First-principles data

P-4m2 AlInP2(112) [zincblende (110)] on Fd-3m Ge(110), fit 2
functional: r²SCAN+rVV10
W$_{sep}$: 2.15 J/m2
shortest interatomic distance across the interface: 2.36 angstrom
interfacial dipole: -0.215 eV